We ran r²SCAN+rVV10 on TaCu2LiS4 (space group P-42m) and found that its unit-cell volume (Z = 1) is 177.0 Å³.

When MnGe (space group P213) is calculated with PBEsol, the volume of the conventional unit cell is 102.5 Å³ and the number of formula units Z is 4.

When InAl2Sc3N6 (space group Cm) is calculated with PET-MAD-S 1.6 (machine-learned potential), the unit cell volume (24 atoms) is 253.4 Å³ and the volume per atom is 10.56 Å³.

We ran HSE06 on Cu3NaSe2 (space group R3m) and found that its unit cell volume (hexagonal axes, Z = 3) is 336.1 Å³.

When Mo2AsP (space group P-6m2) is calculated with LDA, the cell volume is 58.89 Å³, the number of formula units Z is 1 and the volume per atom is 14.72 Å³.

When SiGe (space group P63/mmc) is calculated with optB88-vdW, the cell volume V is 74.71 Å³, the number of formula units Z is 2 and the volume per atom is 18.68 Å³.

When HZn2PS5 (space group P-1) is calculated with PBEsol, the volume of the conventional unit cell (Z = 2) is 352.7 Å³ and the volume per atom is 19.60 Å³.

When YGeTaO6 (space group P312) is calculated with PBE, the conventional cell volume is 112.4 Å³ and the number of formula units Z is 1.

When Cs2YbCl4 (space group I4/mmm) is calculated with HSE06, the cell volume V (Z = 2) is 520.0 Å³ and the volume per atom is 37.14 Å³.

We ran PET-MAD-S 1.6 (machine-learned potential) on Sn3Pb2MgTe5Se (space group Cm) and found that its cell volume (24 atoms) is 766.6 Å³.

When TiMo3N2 (space group Imm2) is calculated with PET-OMat-S (machine-learned potential), the volume of the conventional unit cell (12 atoms) is 145.6 Å³.

We ran r2SCAN on AgBrF (space group C2/c) and found that its unit cell volume is 263.6 Å³ and its number of formula units Z is 4.

We ran r2SCAN on Ag2La2O2Br5 (space group C2/m) and found that its unit cell volume is 1084 Å³, its number of atoms in the cell is 44 and its volume per atom is 24.64 Å³.

When Eu2SiO4 (space group C2/m) is calculated with r²SCAN+rVV10, the unit-cell volume is 382.2 Å³ and the number of formula units Z is 4.

We ran r²SCAN+rVV10 on C18H9F4NO2 (space group P-1) and found that its cell volume V is 686.8 Å³ and its number of atoms in the cell is 68.

We ran PBE on Al2O3 (space group R3m) and found that its volume of the conventional unit cell (hexagonal axes) is 138.9 Å³ and its number of atoms in the cell is 15.

When ReMoC2Se2 (space group P2/m) is calculated with SevenNet-l3i5 (machine-learned potential), the unit cell volume (Z = 1) is 93.77 Å³.

We ran r2SCAN on MnKGe (space group P4/nmm) and found that its unit cell volume (6 atoms) is 157.9 Å³.

We ran rev-vdW-DF2 on Ac2SiI2 (space group P-3m1) and found that its unit-cell volume (Z = 1) is 203.8 Å³.

When Ga2Ni2S5 (space group P63/mmc) is calculated with r²SCAN+rVV10, the unit cell volume (Z = 2) is 317.2 Å³.

We ran r2SCAN on Ti4ZnInN2 (space group P-6m2) and found that its unit-cell volume is 109.2 Å³ and its number of atoms in the cell is 8.

We ran r²SCAN+rVV10 on Cs2Si2Te2S3 (space group P213) and found that its cell volume is 2686 Å³ and its number of atoms in the cell is 72.

When ZnSn4Se2Te3 (space group R3m) is calculated with r2SCAN, the unit cell volume (hexagonal axes, 30 atoms) is 904.6 Å³ and the volume per atom is 30.15 Å³.

We ran MACE-MPA-0 (machine-learned potential) on NbTaTi2O8 (space group C222) and found that its unit cell volume is 300.0 Å³ and its number of formula units Z is 2.

We ran rev-vdW-DF2 on FePtSi (space group P63/mmc) and found that its unit cell volume is 79.60 Å³ and its number of formula units Z is 2.

We ran r2SCAN on InPt4Ni3 (space group Pmma) and found that its unit-cell volume (16 atoms) is 228.6 Å³ and its volume per atom is 14.29 Å³.

We ran r²SCAN+rVV10 on MoS (space group P63/m) and found that its conventional cell volume is 244.2 Å³, its number of formula units Z is 6 and its volume per atom is 20.35 Å³.

When Pd2TiSc (space group Fm-3m) is calculated with r2SCAN, the unit cell volume is 268.6 Å³ and the number of formula units Z is 4.

We ran LDA on Ta6GeSi2 (space group P-62m) and found that its volume of the conventional unit cell is 143.3 Å³ and its number of atoms in the cell is 9.

When CuAg2AsS4 (space group I-4) is calculated with r2SCAN, the volume of the unit cell is 335.7 Å³, the number of formula units Z is 2 and the volume per atom is 20.98 Å³.

We ran PBEsol on Sr3PCl3 (space group Pm-3m) and found that its conventional cell volume (Z = 1) is 211.7 Å³.

When Ti4Cr2O11 (space group C2/m) is calculated with PBE+U, the cell volume V (34 atoms) is 408.7 Å³.